| formula | space group | case | functional | remark | result |
|---|---|---|---|---|---|
| Bi2SrO4 | No. 12 | O_i center | HSE06 | - | (2+/0) defect level above the top of the valence band 0.72 eV; (2+/0) defect level below the bottom of the conduction band 3.06 eV; (0/-) defect level above the top of the valence band 2.04 eV; (0/-) defect level below the bottom of the conduction band 1.74 eV; (-/2-) defect level above the top of the valence band 2.21 eV; (-/2-) defect level below the bottom of the conduction band 1.58 eV |
| AuCl | I41/amd | Cl vacancy | HSE06 | - | (+/0) defect level above the top of the valence band 0.05 eV; (+/0) defect level below the bottom of the conduction band 2.10 eV; (0/-) defect level above the top of the valence band 1.05 eV; (0/-) defect level below the bottom of the conduction band 1.10 eV |
| MgCaBaSbP | No. 36 | H_i center | HSE06 | - | (+/-) defect level above the top of the valence band 0.65 eV; (+/-) defect level below the bottom of the conduction band 0.65 eV |
| AgGaGeS4 | I-4 | Ga on Ag's site | r2SCAN with HSE06 band edges | further charges may be stable | (2+/+) defect level above the top of the valence band 1.70 eV; (2+/+) defect level below the bottom of the conduction band 1.37 eV; (+/0) defect level above the top of the valence band 1.80 eV; (+/0) defect level below the bottom of the conduction band 1.27 eV |
| HP2-silicon disulfide | - | N_S center, atomic position 4e: 0.41, 0.14, 0.58 | HSE06 | - | (+/0) defect level above the top of the valence band 1.09 eV; (+/0) defect level below the bottom of the conduction band 2.77 eV; (0/-) defect level above the top of the valence band 1.22 eV; (0/-) defect level below the bottom of the conduction band 2.64 eV |
| Ba3Nb2O2(PO4)4 | P-1 | C on O's site, site 2i at 0.05 0.19 0.22 | HSE06 | further charges may be stable | (4+/3+) defect level above the top of the valence band 1.98 eV; (4+/3+) defect level below the bottom of the conduction band 2.91 eV; (3+/2+) defect level above the top of the valence band 2.25 eV; (3+/2+) defect level below the bottom of the conduction band 2.65 eV; (2+/+) defect level above the top of the valence band 2.76 eV; (2+/+) defect level below the bottom of the conduction band 2.13 eV |
| black P | Cmce | S on P's site | HSE06 | - | (+/0) defect level above the top of the valence band 0.04 eV; (0/-) defect level above the top of the valence band 0.39 eV |
| β-gallium oxide | - | Be_Ga–N_O complex | PBE0 | Be_Ga–N_O(+2) has rearranged away from the named sites; the host may rearrange around Be_Ga–N_O(+2); the host may rearrange around Be_Ga–N_O(+3) | (3+/2+) defect level above the top of the valence band 1.75 eV |
| MoLa6O12 | No. 148 | N_O center, 18f site, fractional coordinates 0.04, 0.18, 0.89 | r2SCAN with HSE06 band edges | - | (3+/2+) defect level above the top of the valence band 0.92 eV; (3+/2+) defect level below the bottom of the conduction band 2.80 eV |
| Sb2S3 (antimony trisulfide) | No. 12 | Al_Sb center, Wyckoff 4i, at 0.25 0 0.68 in direct coordinates | HSE06 | further charges may be stable | (0/2-) defect level above the top of the valence band 1.23 eV; (0/2-) defect level below the bottom of the conduction band 0.53 eV |
| bixbyite indium oxide | No. 206 | Si_In–Si_In complex | HSE06 | - | (3+/2+) defect level above the top of the valence band 0.29 eV; (3+/2+) defect level below the bottom of the conduction band 2.32 eV |
| Ga4GeSb2Te | No. 121 | V_Sb center | r2SCAN+rVV10 with HSE06 band edges | further charges may be stable | (+/-) defect level above the top of the valence band 0.24 eV; (+/-) defect level below the bottom of the conduction band 0.67 eV; (-/2-) defect level above the top of the valence band 0.71 eV; (-/2-) defect level below the bottom of the conduction band 0.20 eV; (2-/3-) defect level above the top of the valence band 0.72 eV; (2-/3-) defect level below the bottom of the conduction band 0.19 eV |
| HgIn4As4Se | R3m | Mg on In's site, site 3a at 0 0 0.6 | r2SCAN+rVV10 with HSE06 band edges | - | (0/-) defect level above the top of the valence band 0.03 eV; (0/-) defect level below the bottom of the conduction band 0.27 eV |
| HfSnO4 | Cmmm | Al on Sn's site | HSE06 | further charges may be stable | (+/0) defect level above the top of the valence band 0.56 eV; (+/0) defect level below the bottom of the conduction band 3.56 eV; (0/-) defect level above the top of the valence band 0.61 eV; (0/-) defect level below the bottom of the conduction band 3.51 eV |
| ZnCdSe2 | No. 115 | Li_Zn center | r2SCAN+rVV10 with HSE06 band edges | - | (0/-) defect level above the top of the valence band 0.08 eV; (0/-) defect level below the bottom of the conduction band 1.76 eV |
| scheelite-type calcium molybdate | - | Ca_i center | r2SCAN with HSE06 band edges | further charges may be stable | (2+/+) defect level above the top of the valence band 3.45 eV; (2+/+) defect level below the bottom of the conduction band 1.43 eV; (+/0) defect level above the top of the valence band 4.12 eV; (+/0) defect level below the bottom of the conduction band 0.76 eV |
| YSi3N5 | No. 19 | N_Si center, 4a (0.03, 0.66, 0.84) | r2SCAN with HSE06 band edges | further charges may be stable | (+/0) defect level above the top of the valence band 2.26 eV; (+/0) defect level below the bottom of the conduction band 2.88 eV; (0/-) defect level above the top of the valence band 3.08 eV; (0/-) defect level below the bottom of the conduction band 2.06 eV |
| NbLi7O6 | No. 146 | H_i center | HSE06 | The perfect crystal gains by a distortion that a defect or a carrier set off in another calculation, so it is probably unstable at 0 K, and these numbers are for the undistorted form | (+/0) defect level above the top of the valence band 4.16 eV; (+/0) defect level below the bottom of the conduction band 1.20 eV; (0/-) defect level above the top of the valence band 4.49 eV; (0/-) defect level below the bottom of the conduction band 0.87 eV |
| GeSiS3 | No. 14 | Ga_Ge center | r2SCAN+rVV10 with HSE06 band edges | - | (+/0) defect level above the top of the valence band 1.12 eV; (+/0) defect level below the bottom of the conduction band 1.78 eV; (0/-) defect level above the top of the valence band 1.39 eV; (0/-) defect level below the bottom of the conduction band 1.51 eV |
| TiBa2S4 | No. 62 | V_S center, 8d: 0.17, 0.51, 0.65 | r2SCAN+rVV10 with HSE06 band edges | further charges may be stable; From another starting structure this defect rearranged the whole cell, so a lower form exists, its energies are upper limits, and its levels may be wrong | (2+/+) defect level above the top of the valence band 0.73 eV; (2+/+) defect level below the bottom of the conduction band 2.22 eV; (+/0) defect level above the top of the valence band 2.54 eV; (+/0) defect level below the bottom of the conduction band 0.42 eV |
| PtF4 (platinum tetrafluoride) | No. 43 | H_i center | HSE06 | - | (+/0) defect level above the top of the valence band 1.51 eV; (+/0) defect level below the bottom of the conduction band 1.92 eV |
| Cu2BaGeS4 | No. 152 | V_S center, 6c site (0.05, 0.53, 0.05) | DD-RSH-CAM | further charges may be stable | (2+/+) defect level above the top of the valence band 0.19 eV; (2+/+) defect level below the bottom of the conduction band 2.88 eV; (+/0) defect level above the top of the valence band 0.57 eV; (+/0) defect level below the bottom of the conduction band 2.49 eV |
| MoMg3N4 | No. 31 | Mg_i center | r2SCAN with HSE06 band edges | further charges may be stable | (2+/+) defect level above the top of the valence band 3.07 eV; (2+/+) defect level below the bottom of the conduction band 1.19 eV; (+/0) defect level above the top of the valence band 3.88 eV; (+/0) defect level below the bottom of the conduction band 0.37 eV |
| monoclinic Cu2SiS3 | No. 9 | V_S center, 4a (0.37, 0.42, 0.12) | HSE06 | further charges may be stable | (0/-) defect level above the top of the valence band 1.78 eV; (0/-) defect level below the bottom of the conduction band 0.67 eV; (-/2-) defect level above the top of the valence band 1.95 eV; (-/2-) defect level below the bottom of the conduction band 0.51 eV |